Calculated properties

Crystal  Theory  Remark  Work function of the separated electrode [eV]  Rigid work of separation [J/m^2]
HfO<sub>2</sub> covered by crystalline Ca  r²SCAN  a learned potential made the glass  2.967  3.297